Simulation summary

| Compound | Symmetry | System | experimental value | Method | Remark | Result |
|---|---|---|---|---|---|---|
| MgSb2O6 | P42/mnm | electrons | - | r2SCAN + spin-orbit coupling | - | maximum PF/τ at 600 K 6.3 ×10¹⁰ W/(m K² s); maximum PF/τ at 900 K 11 ×10¹⁰ W/(m K² s) |
| lead(IV) fluoride | I4/mmm | - | density 6.7 g/cm³ | r2SCAN+rVV10 | - | shear modulus of elasticity 31.0 GPa; tensile modulus 77.0 GPa; Poisson's ratio σ 0.24; theoretical density 6.66 g cm⁻³; bulk modulus 34.8 GPa; universal anisotropic index 9.7 |
| TiMn2Co | F-43m | - | - | r2SCAN + spin-orbit coupling | - | local orbital moment on Ti for spin quantisation along the a axis -0.005 μ_B; local orbital moment on Co for spin quantisation along the a axis 0.041 μ_B |
| Ruddlesden-Popper bilayer calcium ruthenate | - | - | - | HSE06 | - | calculated minimum direct band gap 0.69 eV |
| Ba3AlS4Br | Pnma | - | - | r2SCAN+rVV10 | - | mh* along b 0.97 mₑ; c-axis hole mass mh,c 1.5 mₑ; hole effective mass along the a axis 6.3 mₑ |
| Ca2MnAs2 | Cmc21 | at 300 K | - | r2SCAN | - | frequency below which phonons contribute 50% of κL 51 cm⁻¹; frequency below which phonons contribute 90% of κL 129 cm⁻¹ |
| Y3CuAl3Ge2 | P-62m | - | - | r2SCAN | - | volume-specific absorption cross-section σ_abs/V of a small sphere in H₂O (400–700 nm) 12 μm²/μm³; volume-specific absorption cross-section σ_abs/V of a small sphere in H₂O (700–1350 nm) 3.4 μm²/μm³ |
| Mg2RhIrO8 | Cmmm | - | - | r2SCAN | - | DOS at EF with SOC 0.07 per eV per atom; binding energy per atom relative to free atoms (SOC included) 4.55 eV atom⁻¹ |
| YCuSn | P6_3mc | - | - | r2SCAN+rVV10 | - | calculated VBM–CBM gap 0.00 eV |
| La6Sb3AsSe2 | C2/m | - | - | r2SCAN+rVV10 | - | mean atomic volume 31.6 Å³ per atom |
| AuInTe4 | C2/m | - | - | HSE06 | - | calculated band gap including spin-orbit coupling 0.00 eV |
| KMgRhCl6 | P312 | with the lattice vectors of RbMgRhCl6 | - | r2SCAN | - | εs 5.9 |
| Zn0.257Cd0.743Te | F-43m | random solid solution | - | r2SCAN+rVV10 | - | E_f -0.51 eV atom⁻¹ |
| V7O13 | P-1 | - | - | r2SCAN+U | - | theoretical density 4.66 g cm⁻³ |
| MgAu2Zn5 | Immm | - | - | r2SCAN | - | lightness in the CIE L*a*b* color space 90; redness (a*) 1; b* value 2; CIELAB chroma 2 |
| C36H44 | P-1 | - | - | HSE06 | - | calculated minimum direct band gap 3.09 eV; calculated band gap including spin-orbit coupling 3.02 eV |
| Sc2AgAl2 | C2/m | - | - | r2SCAN | - | density of states at the Fermi level 0.61 per eV per atom |
| Hf8C4N | R-3m | (10-11) face, terminated by half a plane of C over 4 Hf | - | r2SCAN | - | outward shift δz of outer C atoms with respect to mid-slab -0.29 Å |
| VO3 | R-3m | - | - | vdW-DF | doubtful: it includes the strain energy of another functional's geometry | E_f -1.96 eV atom⁻¹ |
| Si2SeS3 | Cm | interstitial H | - | r2SCAN+rVV10 with HSE06 band edges | - | ZPL energy for electron capture by the 0 charge state 1.96 eV; E_rel (e⁻ capture at q = 0) 1.98 eV |
| beryllium (0001) [P6_3/mmc] contact on strontium zirconate (100) [Pm-3m] | - | - | - | r2SCAN+rVV10 with HSE06 band edges | this method failed a lab check: a barrier's change between two metals on one substrate | n-SBH 1.46 eV; p-SBH 3.39 eV |
| titanium (10-11) [P6_3/mmc]/zirconium molybdate (001) [C2/c] junction, coincidence cell 2 | - | - | - | r2SCAN+rVV10 | - | shortest interatomic distance across the interface 1.81 Å; potential step due to the interface dipole -0.905 eV |
| Sr2CaAl2Sb4 | C2/m | - | - | r2SCAN+rVV10 | - | bulk modulus 39 GPa |
| Mg2B2O5 | P21/c | - | Mg2B2O5 (phase not stated): Young's modulus 264.6 GPa (single crystal, whiskers, presumably along whisker axis) | r2SCAN | - | shear modulus of elasticity 67 GPa; tensile modulus 172 GPa |